First-principles data

Task: estimate the Boltzmann equation in the hybrid HSE06 result for ZnCrO₄ [Cmcm] (temperature: 300).
Answer: average κL at 300 K (HSE06, BTE) 3.14 W/m·K, HSE06-BTE phonon thermal conductivity at 300 K, minimised over all directions 2.31 W/m·K, ratio of largest to smallest principal lattice thermal conductivity at 300 K from the phonon Boltzmann equation at the HSE06 level 1.86, mean relative phonon linewidth at 300 K (BTE, HSE06) 3.94 % and κC/(κP + κC) at 300 K (phonon BTE, HSE06) 12.41 %

Q: What does Boltzmann equation in the hybrid HSE06 give for BaMg₂O₃ [Immm] (temperature: 300)?
A: The average κL at 300 K (HSE06, BTE) is 8.94 W/m·K, the HSE06-BTE phonon thermal conductivity at 300 K, minimised over all directions is 7.37 W/m·K, the ratio of largest to smallest principal lattice thermal conductivity at 300 K from the phonon Boltzmann equation at the HSE06 level is 1.41, the mean relative phonon linewidth at 300 K (BTE, HSE06) is 1.97 % and the κC/(κP + κC) at 300 K (phonon BTE, HSE06) is 4.37 %.

Task: estimate the Boltzmann equation in the hybrid HSE06 result for MgHg2ZnSe4 [I-4] (temperature: 300).
Answer: average κL at 300 K (HSE06, BTE) 1.31 W/m·K, HSE06-BTE phonon thermal conductivity at 300 K, minimised over all directions 1.29 W/m·K, ratio of largest to smallest principal lattice thermal conductivity at 300 K from the phonon Boltzmann equation at the HSE06 level 1.06, mean relative phonon linewidth at 300 K (BTE, HSE06) 4.03 % and κC/(κP + κC) at 300 K (phonon BTE, HSE06) 7.30 %

Q: What does Boltzmann equation in the hybrid HSE06 give for LaAc3Al4O12 [Im-3m] (temperature: 300, grain: 20)?
A: The average κL at 300 K (HSE06, BTE) is 11.00 W/m·K, the HSE06-BTE phonon thermal conductivity at 300 K, minimised over all directions is 11.00 W/m·K, the ratio of largest to smallest principal lattice thermal conductivity at 300 K from the phonon Boltzmann equation at the HSE06 level is 1.00, the mean relative phonon linewidth at 300 K (BTE, HSE06) is 1.80 % and the directionally averaged HSE06 κL at 300 K with 20 nm grains is 6.5 W/m·K.